At the r2SCAN+rVV10 level, AuAlTe (#12) shows a calculated monolayer energy gap of 0.74 eV, a calculated minimum vertical band gap of the free-standing layer of 1.54 eV and a calculated SOC-included band gap E_g of the monolayer of 0.76 eV. At the r2SCAN+rVV10 level, Ba7LaRh3 (R3m) shows a calculated monolayer energy gap of 0.00 eV. At the DFT-HSE06 level, Bi2MoO4(TeO3)2 (#15) shows a calculated monolayer energy gap of 3.83 eV. At the DFT-HSE06 level, AlHBr4 (C2/c) shows a calculated monolayer energy gap of 4.99 eV.